{"formula": "NiCoW", "sg": "Imm2", "xc": "r²SCAN", "density of electronic states at εF [per eV per atom]": 0.29}
{"formula": "ordered Ba0.75Sr0.25Mg2", "sg": "P3m1", "xc": "r²SCAN", "density of electronic states at εF [per eV per atom]": 0.80}
{"formula": "InIrCe", "sg": "P-62m", "xc": "r²SCAN", "density of electronic states at εF [per eV per atom]": 1.23}
{"formula": "Hf3AuCN", "sg": "P-3m1", "xc": "r²SCAN", "density of electronic states at εF [per eV per atom]": 0.28}
{"formula": "Pd15Y4Ca", "sg": "P4/mmm", "xc": "r²SCAN", "density of electronic states at εF [per eV per atom]": 0.45}
{"formula": "Zn3Cu2Ba", "sg": "P6/mmm", "xc": "r²SCAN", "density of electronic states at εF [per eV per atom]": 0.50}
{"formula": "Al4Pd2ScY", "sg": "Amm2", "xc": "r²SCAN", "density of electronic states at εF [per eV per atom]": 0.43}
{"formula": "NaCoNbS3", "sg": "P21/m", "xc": "r²SCAN", "density of electronic states at εF [per eV per atom]": 0.14}
{"formula": "PtHfMg", "sg": "Pnma", "xc": "r²SCAN", "density of electronic states at εF [per eV per atom]": 0.44}
{"formula": "SnZnCu2Se3S", "sg": "Cm", "xc": "r²SCAN", "density of electronic states at εF [per eV per atom]": 0.002}
{"formula": "FeW3V4", "sg": "P4/mmm", "xc": "r²SCAN", "density of electronic states at εF [per eV per atom]": 0.50}
{"formula": "RuNi14Fe", "sg": "Amm2", "xc": "r²SCAN", "density of electronic states at εF [per eV per atom]": 1.02}